First-principles data

- RhPd2 (space group Immm): DFT-r2SCAN NN Pd–Pd separation 2.72 Å, NN Rh–Rh separation 2.74 Å
- Nb5Se4(110) (I4/m)/SrS(100) (Fm-3m): r²SCAN+rVV10 shortest nearest-neighbour distance across the interface 2.84 Å, interface dipole barrier 0.86 eV
- ordered Cs0.5Na0.5GaCl4 (space group No. 148): r²SCAN+rVV10 nearest-neighbour bond length d(Ga–Cl) 2.18 Å, nearest-neighbour bond length d(Na–Cl) 2.79 Å, nearest-neighbour bond length d(Cs–Cl) 3.64 Å
- Cd2GeON2 (space group Cc): DFT-r2SCAN modulus of rigidity (G) 46 GPa, E-modulus 124 GPa
- dehydroxylated pyrophyllite (Al2Si4O11), hole-type charge carriers: HSE06 with spin–orbit coupling (remark: The holes are so heavy that they may hop rather than move in bands, which the calculation assumes) peak relaxation-time-normalized power factor at 300 K 5.4 ×10¹⁰ W/(m K² s), peak relaxation-time-normalized power factor at 600 K 4.7 ×10¹⁰ W/(m K² s), peak relaxation-time-normalized power factor at 900 K 3.6 ×10¹⁰ W/(m K² s)
- C6H6CdN4O4 (space group P-1): r²SCAN+rVV10 elastic constant C44 9.4 GPa, elastic constant C55 1.8 GPa, elastic constant C66 6.2 GPa, elastic constant C14 -1.4 GPa, elastic constant C15 0.6 GPa, elastic constant C16 2.6 GPa
- Sc2CoRh (space group No. 123): DFT-r2SCAN average Bader charge of Sc 1.50 e, average Bader charge of Co -1.38 e, average Bader charge of Rh -1.61 e
- MgScPt4Si2 (space group No. 38): DFT (LDA) electronic density of states near the Fermi level (within about 0.2 eV) 0.311 states/eV per atom
- V3W (space group No. 123): DFT-r2SCAN intraband plasma frequency 5.65 eV, Fermi velocity v_F (rms) 3.73 ×10⁵ m/s, figure of merit ρ_0λ 6.53 ×10⁻¹⁶ Ω m², minimum plasma energy ħω_p 5.15 eV, largest principal value of ω_p 6.54 eV, ρλ along the most favorable axis 4.85 ×10⁻¹⁶ Ω m²
- OsOCl2 (space group No. 71): r²SCAN+rVV10 shifted to the HSE06 gap direct-transition absorption onset at α = 10 × 10⁴ cm⁻¹ 1.92 eV, ideal solar conversion efficiency of a 0.5 micron thick PV cell without phonon-assisted absorption 24.5 %
- Sc3WMn8 (space group No. 1): DFT-r2SCAN NN Mn–Mn separation 2.44 Å, nearest-neighbour bond length d(Sc–Mn) 2.86 Å, nearest-neighbour bond length d(W–Mn) 2.86 Å
- RhCoZnAl (space group F-43m), neutral Zn-on-Co antisite, 32-atom cell: OFR2 electronic density of states near the Fermi level (within about 0.4 eV) 0.406 states/eV per atom